Simulation summary

Crystal, Method, Result
Fm-3m MnS(100) on Fm-3m LaN(100), r²SCAN+rVV10, W_sep 1.37 J/m2; shortest film–substrate distance 2.32 Å; interface dipole (ID) 2.28 eV
D03 LaMg3 (100) covered by orthorhombic TiSi (110), r²SCAN+rVV10, W_sep 2.04 J/m2; shortest film–substrate distance 2.72 Å; V_CPD 1.00 eV